Computed values

formula  symmetry  functional  static dielectric constant  experiment
V2CaO6  #12  r2SCAN meta-GGA  18  static permittivity 10.2 (monoclinic, ceramic, microwave frequency, 95.5% dense)